First-principles data

r²SCAN+rVV10 gives amorphous Ge30Sb21Se26S23 (remark: a learned potential made the glass) a mass density (ρ) of 4.54 g/cm³.

DFT-r2SCAN predicts that YGa₂ (I4₁/amd, tetragonal) has an ε″ (interband, 3 eV) of 14 and an ε″ (interband, 5 eV) of 12.

DFT-r2SCAN predicts that RhVO₄ (Cmcm, orthorhombic) has a r.m.s. amplitude of vibration of rhodium parallel to the a axis at 298 K of 0.056 Å, a root mean square displacement (RMSD) of Rh along the crystallographic b axis at 298 K of 0.060 Å, a 298 K rms displacement ⟨u_c²⟩^(1/2) of rhodium atoms of 0.053 Å, a r.m.s. amplitude of vibration of vanadium parallel to the a axis at 298 K of 0.057 Å, a root mean square displacement (RMSD) of V along the crystallographic b axis at 298 K of 0.060 Å and a 298 K rms displacement ⟨u_c²⟩^(1/2) of vanadium atoms of 0.068 Å.

r²SCAN+U+rVV10 gives NaPbMnBr₅ (C2/c, monoclinic) an electron DOS mass mde of 4.7 m0, a conduction band effective density of states Nc at 300 K of 2.6e+20 per cm³, an energy of the next same-spin conduction band above the lowest conduction band of 0.14 eV, an effective hole mass of 2.1 m0, a valence band DOS mass of 2.8 m0 and an effective DOS Nv (T = 300 K) of 1.2e+20 per cm³.

DFT-HSE06 gives AsS₂ (P1̄, triclinic) a high-frequency relative permittivity of 7.15, a real part of the refractive index of 2.67, an optical birefringence of 0.829, a reflectance R (hν < Eg) of 0.208 and an electronic polarizability volume of 11.6 Å³ per formula unit.

DFT-r2SCAN predicts that Co₂NiGa₄ (I4/mmm, tetragonal) has a bulk modulus of 154 GPa.

DFT-PBEsol predicts that YNaPb₂S₄ (P2/m, monoclinic) (constrained to the YNaSn₂S₄ lattice) has a calculated energy band gap of 1.11 eV.

DFT-r2SCAN gives Sr₂Zn₂O₂TeS (P3m1, trigonal) (T = 300 K) a 50% quantile of the κL-weighted phonon frequency distribution for a 100 nm grain size of 64 cm-1 and a 90% quantile of the κL-weighted phonon frequency distribution for a 100 nm grain size of 156 cm-1.

DFT-HSE06 predicts that Cs₂ThI₄Br₂ (C2/m, monoclinic) has a calculated energy band gap of 4.11 eV.

DFT-HSE06 gives TlBiMgBr6 (P-31c) a calculated smallest direct gap of 3.68 eV, a calculated Eg^SOC of 2.66 eV and a calculated SOC-corrected minimum direct gap of 2.66 eV.

DFT-r2SCAN predicts that the (111) surface of Zr2Co3Ge4 (Cmce) has an E_surf of 1.55 J/m2.

r²SCAN+rVV10 gives RbTbCdTe₃ (Cmcm, orthorhombic) an enthalpy of formation of -1.28 eV per atom.

DFT-r2SCAN predicts that NaLiS (P4/nmm) has an EFG Vzz (Na) of 0.077 ×10²¹ V/m², an asymmetry parameter η of the Na EFG tensor of 0.00, a Na NQCC (absolute value) of 0.194 MHz, a highest Na NQR frequency of 0.097 MHz, an EFG Vzz (Li) of 0.00 ×10²¹ V/m² and an EFG Vzz (S) of 0.85 ×10²¹ V/m².

r²SCAN+U+rVV10 gives TiNbV2O9Cl (P4/n) a calculated energy band gap of 2.21 eV.

r²SCAN + SOC predicts that HgGa₄As₄Se (R3m, rhombohedral) (remark: The undoped crystal's own electrons and holes change the coefficient by 10 μV/K or more up to 10¹⁸ per cm³ at 600 K and up to 10¹⁹ at 900 K, and the second set's often at heavier doping and lower temperature too. Those values, of which some even have their sign reversed, hang on the gap, and on giving electrons and holes the same relaxation time. r2SCAN usually makes a gap too narrow. HSE06 gives these bands a gap of 0.90 eV) has an intrinsic σ/τ along the a axis at 300 K of 8.5e-05 ×10¹⁸ per Ω m s, an intrinsic σ/τ along the a axis at 600 K of 0.026 ×10¹⁸ per Ω m s, an intrinsic σ/τ along the a axis at 900 K of 0.22 ×10¹⁸ per Ω m s, a ratio of c-axis electrical conductivity to relaxation time at 300 K without doping of 6.6e-05 ×10¹⁸ per Ω m s, a ratio of c-axis electrical conductivity to relaxation time at 600 K without doping of 0.022 ×10¹⁸ per Ω m s and a ratio of c-axis electrical conductivity to relaxation time at 900 K without doping of 0.19 ×10¹⁸ per Ω m s.

DFT-r2SCAN gives CoNiSb4 (P2/m) a calculated energy band gap of 0.00 eV.

DFT-r2SCAN predicts that BaGd₂Te₃ (C2/m, monoclinic) has an electronic DOS in a window of about ±0.4 eV centered on the Fermi energy of 0.789 states/eV per atom and a maximum local spin moment of 7.201 Bohr magnetons.

DFT-PBEsol gives CdCrRh₂ (P4/mmm, tetragonal) an electronic DOS in a window of about ±0.2 eV centered on the Fermi energy of 0.827 states/eV per atom, a mean Fermi speed of 4.106 10⁵ m/s, a VRH shear modulus G of 95.38 GPa, a Hill-averaged Young's modulus of 247.8 GPa, a single-crystal elastic constant C11 of 387.1 GPa and a single-crystal elastic constant C12 of 90.05 GPa.

r²SCAN+U and HSE06 gives Mg3Fe2O7 (Cmc21) (remark: signs depend on the cell's orientation) a piezoelectric modulus e15 of 0.56 C/m2, a piezoelectric modulus e24 of 0.94 C/m2, a piezoelectric modulus e31 of -0.43 C/m2, a piezoelectric modulus e32 of 0.19 C/m2 and a piezoelectric modulus e33 of 1.40 C/m2.

HSE06 + SOC gives holes in Sn₂Ta₂O₇ (Fd3̄m, cubic) (remark: The holes are so heavy that they may hop rather than move in bands, which the calculation assumes) a Seebeck coefficient (1e+18 cm⁻³ doping, 600 K) of 827 uV/K, a Seebeck coefficient (1e+19 cm⁻³ doping, 600 K) of 628 uV/K, a Seebeck coefficient (1e+20 cm⁻³ doping, 600 K) of 430 uV/K and a Seebeck coefficient (1e+21 cm⁻³ doping, 600 K) of 229 uV/K.

DFT-PBEsol gives InN (F4̄3m, cubic) (under biaxial strain of +1.6% in the (001) plane) a lowest optical phonon frequency at Γ (imaginary shown as negative) of 432.4 cm-1.

r²SCAN+rVV10 predicts that RbIn₂NpCl₆ (R3, rhombohedral) has a magnetization of 0.14 T.

DFT-r2SCAN predicts that Sc₂Ti₂N₃ (C2/m, monoclinic) has a r2SCAN pairing gap variation over the Fermi surface, with spin-orbit correction if any of 194 %, a London magnetic penetration depth of the defect-free crystal (r2SCAN plus any SOC correction) of 86 nm, a coherence length ξ of the defect-free superconductor from r2SCAN, with any correction for spin-orbit interaction of 1769 nm, a λ⟨ω²⟩ (r2SCAN, with any SOC correction) of 712 meV² and an Allen-Dynes logarithmic average frequency ωln (r2SCAN, any SOC correction included) of 40.1 meV.

DFT-r2SCAN gives ScHfAu₂Ga₂ (101̄0) (P6̄m2, hexagonal) (terminated by 2 Au, with ScHf beneath) an E_vac − EF of 5.00 eV.